tetragonal CoPd₄ (I4/m, tetragonal), non-spin-polarized / WC (remark: doubtful: it includes the strain energy of another functional's geometry) / energy relative to the ferromagnetically initialized state: 583.8 meV per Co atom